DFT results

Ca2Zn3Al (Fmmm) | DFT (r2SCAN) | unscreened Drude plasma energy 5.00 eV | minimum unscreened plasma energy over polarizations 4.60 eV | energy of the lowest plasmon mode 12.18 eV | plasmonic quality factor −ε_1/ε_2 at 633 nm 1.6 | α_s (opaque sample) 28 % | luminous transmittance T_lum for a 10 nm thin film 46 %
TiFe4Ga3 (Pmmm) | DFT (r2SCAN) | incompressibility 128 GPa
Cu₂AlBS₄ (I4̄, No. 82) | GW (G0W0 from r2SCAN) | renormalisation factor Z at the valence-band maximum 0.73 | Z_CBM 0.80
Y₈SiBi₅ (I4̄, No. 82) | r2SCAN+rVV10 | V/N 28 Å^3/atom
Ag2ZnSnS4 (P-42c) | MACE-MPA-0 (machine-learned potential) | Voigt–Reuss–Hill shear modulus 15.06 GPa | aggregate Young's modulus Y (VRH) 41.11 GPa | C11 62.74 GPa | C12 47.77 GPa | C13 45.32 GPa | C33 56.76 GPa
HfO₂ covered by crystalline NbC, with 2 interfacial O atoms per nm² | r2SCAN with HSE06 band edges (remark: a learned potential made the glass; doubtful) | p-type barrier height 2.841 eV
CsVF₄ (P2/c, No. 13), temperature: 300 K | r2SCAN+U | median group velocity v_g of the heat carriers in the most thermally resistive direction 1.4 km/s | τ_median of heat carriers along the axis of smallest κ 2.3 ps
La4AuGa (P4/mmm) | DFT-PBEsol | frequency of the lowest Γ-point optical mode (negative values denote imaginary frequencies) 30.93 1/cm
ScVO₂(SeO₃)₂ (P2₁/c, No. 14), Va_O center, 4e site (0.5, 0.57, 0.97) | hybrid DFT (HSE06) | (−2/−1) level relative to the valence band maximum 3.71 eV | (−2/−1) level's depth below the conduction band minimum 0.25 eV
AgCrF₆ (P1̄, No. 2) | r2SCAN+U shifted to the HSE06 gap | refractive index extrapolated to infinite wavelength 1.92 | electronic contribution to the dielectric constant 3.69 | index of refraction n for 589 nm light 2.12 | birefringence Δn at long wavelengths 0.201 | 589 nm birefringence 0.283 | direct-transition absorption onset at α = 1 × 10⁴ cm⁻¹ 2.57 eV
K3ScP2 (Ibam), at 300 K | r2SCAN+rVV10 | single-grain lattice thermal conductivity κ_l (a axis, 100 nm grain) 0.84 W/mK | κ_L ∥ b (within one 100 nm grain) 0.97 W/mK | c-axis lattice thermal conductivity of a single 100 nm grain 1.6 W/mK
AcNpO₄(OH)₂ (P1̄, No. 2) | hybrid DFT (HSE06) | calculated minimum direct energy gap 3.26 eV | calculated band gap with SOC 2.85 eV | calculated direct gap E_g,dir with spin-orbit coupling included 2.95 eV